First-principles data

Compound; Symmetry; System; Method; Frequency at 50% cumulative lattice thermal conductivity [1/cm]; Frequency at 90% cumulative lattice thermal conductivity [1/cm]
GeVO4; I4_1md, tetragonal; at a temperature of 300 K; r²SCAN+U; 105; 276